First-principles data

When HfZrZnGa (I-4m2) is calculated with PET-OMAD-S (machine-learned potential) (remark: without LO-TO splitting), the highest Γ-point phonon frequency is 210 cm⁻¹.
When Co4Al3Si (P4/mmm) is calculated with DFT (LDA) (remark: without LO-TO splitting), the highest Γ-point phonon frequency is 422 cm⁻¹.